First-principles data

formula & space group & functional & remark & result \\
\hline
FeN$_4$ & P4/mmm, No. 123 & r2SCAN & - & magnetic moment 0.00 μB per formula unit \\
Ba$_3$O$_7$Sc$_2$ & I4/mmm, No. 139 & r2SCAN & - & total magnetization 2.00 μB per formula unit \\
Fe4Pt3Ni2 & C2/m & BEEF-vdW & another spin order may be lower & net magnetic moment 13.51 μB/formula unit \\
Co$_4$TiV & F-43m, No. 216 & r2SCAN & another spin order may be lower & net moment 7.13 μB/formula unit \\
In$_4$Mg & P-3m1, No. 164 & r2SCAN+rVV10 & - & magnetic moment per formula unit 0.00 μB \\
Au$_3$Ca$_8$Si$_{12}$ & P2, No. 3 & r2SCAN & - & magnetic moment 0.00 μB/formula unit \\
TaTi$_3$ & Fm-3m, No. 225 & PBE & - & net moment per formula unit 1.18 μB \\
Bi$_2$C$_{43}$O$_9$ & P321, No. 150 & r2SCAN+rVV10 & - & magnetic moment 0.00 μB/formula unit \\
RaVS3 & Cmc21 & r2SCAN & the magnetic order is undecided & net magnetic moment 1.0 μB/formula unit \\
Ag$_4$MnO$_3$S & Pm, No. 6 & r2SCAN+rVV10 & - & net magnetic moment 0.00 μB per formula unit \\
BiO$_4$Tl & P2/c, No. 13 & r2SCAN & - & total spin moment 0.00 μB per formula unit \\
SnMo2Se5 & P-1 & r2SCAN+rVV10 & - & net magnetic moment 0.00 μB per formula unit \\
I$_6$LuRb$_3$ & P2$_1$/c, No. 14 & r2SCAN+rVV10 & - & net magnetic moment 0.00 μB/formula unit \\
PbInBr3 & R-3 & r2SCAN & - & net moment 0.00 μB/formula unit \\
Ca$_2$Ga$_2$GeO$_7$ & P2$_1$, No. 4 & r2SCAN & - & total magnetic moment 0.00 μB per formula unit \\
Cr$_2$NbO$_8$Ta & C222, No. 21 & PBE & another spin order may be lower & total magnetization 5.98 μB per formula unit \\
CrAu4 & I4/m & WC & not the ground state & total magnetic moment 3.74 μB per formula unit \\
HfO$_8$Ti$_2$W & Cmmm, No. 65 & PBEsol & another spin order may be lower & magnetic moment 1.24 μB per formula unit \\
Li$_2$MgS$_2$ & Cm, No. 8 & r2SCAN & - & net moment per formula unit 0.00 μB \\
Fe$_5$SiZn$_4$ & P4/mmm, No. 123 & r2SCAN & another spin order may be lower & total magnetic moment per formula unit 10.09 μB \\
BF$_4$K & P-43m, No. 215 & HSE06 & - & net moment 0.00 μB/formula unit \\
AsCoCu & P4/nmm, No. 129 & r2SCAN+SOC & - & magnetic moment 0.62 μB per formula unit \\
In$_{16}$O$_{40}$Sr$_{15}$Zn & P1, No. 1 & r2SCANh & - & magnetic moment per formula unit 0.00 μB \\
KBaNb₂O₆ & Fm3̄m & r2SCAN & - & total magnetic moment per formula unit 0.00 μ_B \\